DFT results

| compound | theory | PBEsol orientation-averaged coefficient of linear thermal expansion α at 300 K in the full quasiharmonic approximation [×10⁻⁶ K⁻¹] | degree of cancellation of the positive part of the thermal expansion by negative-γ phonon modes at 300 K with the PBEsol functional [%] | measured |
|---|---|---|---|---|
| fergusonite NbLaO4 | GGA-PBEsol | 14.3 | 0.00 | linear thermal expansion coefficient 17.3 10⁻⁶/K (monoclinic fergusonite-type, average below the monoclinic-tetragonal transition) |